First-principles data

compound; space group; case; functional; remark; ΔH_f [eV atom⁻¹]
Pb2SnZnS4; Pm; -; optB88-vdW; -; -0.71
C28H24N4O14S6; P-1; -; r2SCAN+rVV10; -; -0.19
Zr2O; P-31m; -; r2SCAN+rVV10; -; -2.04
KSr2OsO5; Immm; -; r2SCAN; -; -2.21
(SCl3)(AsF6); P2_12_12_1; -; r2SCAN+rVV10; -; -1.63
InGaScP3; P63mc; -; AM05; doubtful: it includes the strain energy of another functional's geometry; -0.44
NiRuAl3; Cmmm; -; PBEsol; -; -0.57
MnAl2Ge; P6_3/mmc; -; r2SCAN-L; doubtful: it includes the strain energy of another functional's geometry; -0.10
Nb2GaSb3; P-4m2; -; r2SCAN; -; -0.32
TaMoRuRh5; Pmm2; -; r2SCAN-L; doubtful: it includes the strain energy of another functional's geometry; -0.35
CoZnGa2; I4/mmm; no spin; r2SCAN+rVV10; -; -0.01
Sc2Os3Al; P6_3/mmc; -; r2SCAN; -; -0.49